First-principles data

Hg$_{5}$S$_{4}$Se (space group Imm2) was studied in DFT (PBEsol), where its unit cell volume equals 520.2 Å³, its number of formula units Z equals 2 and its volume per atom equals 26.01 Å³. Mg$_{5}$PbSe$_{4}$Te$_{2}$ (space group P3m1) was studied in DFT (PBEsol), where its unit cell volume (Z = 1) equals 363.4 Å³. Within EAM (force field), Al$_{2}$NiCo (space group I4/mmm) is found to have a unit cell volume of 211.1 Å³, a number of atoms in the cell of 16 and a volume per atom of 13.19 Å³. ScRbS$_{2}$ (space group R3m) was studied in DFT (r2SCAN), where its unit cell volume (hexagonal axes, Z = 3) equals 293.1 Å³ and its volume per atom equals 24.43 Å³. Mg7Zn2In2 (space group C2/m) was studied in DFT (r2SCAN), where its unit cell volume (22 atoms) equals 466.6 Å³. Al2VAsO8 (space group F-43m) was studied in PBEsol+U, where its unit cell volume (48 atoms) equals 520.2 Å³. Cu$_{2}$CoTi (space group P4mm) was studied in DFT (PBEsol), where its unit cell volume (4 atoms) equals 48.39 Å³. Within HSE12, HgCdS$_{2}$ (space group P3m1) is found to have a unit cell volume of 204.8 Å³ and a number of formula units Z of 2. Within DFT (PBEsol), 2H-stannic sulfide (space group P$\bar{3}$m1) is found to have a unit cell volume (Z = 1) of 70.08 Å³. Within DFT (PBEsol), NbSiAs (space group P4/nmm) is found to have a unit cell volume of 95.10 Å³ and a number of atoms in the cell of 6. HgNa$_{2}$F$_{6}$ (space group Fm$\bar{3}$m) was studied in DFT (r2SCAN), where its unit cell volume equals 507.2 Å³ and its number of formula units Z equals 4. Within optB88-vdW, CdHg4Se3Te2 (space group Imm2) is found to have a unit cell volume (20 atoms) of 633.8 Å³. Within PET-OMat-S (machine-learned potential), Ga6PAs4Sb (space group P3m1) is found to have a unit cell volume (Z = 1) of 291.7 Å³. copper dioxide (space group I4$_{1}$/amd) was studied in r2SCAN+D3(BJ), where its unit cell volume equals 125.6 Å³, its number of formula units Z equals 4 and its volume per atom equals 10.47 Å³. Within DFT (PBE), NbZrSr$_{2}$O$_{6}$ (space group P4/mmm) is found to have a unit cell volume (10 atoms) of 139.7 Å³. Y$_{5}$Lu$_{2}$N$_{6}$F$_{2}$ (space group R$\bar{3}$m) was studied in r2SCAN+rVV10, where its unit cell volume (hexagonal axes) equals 628.2 Å³, its number of formula units Z equals 3 and its volume per atom equals 13.96 Å³.